Computed values

Formula & Symmetry & System & Method & Distance between the top and bottom atomic planes of the slab [Å] & Minimum distance between any two atoms [Å] \\
\hline
hexagonal YH3O3 & P63/m & (10-10) surface, 10.8 Å film & HSE06 hybrid DFT & 10.98 & 0.959 \\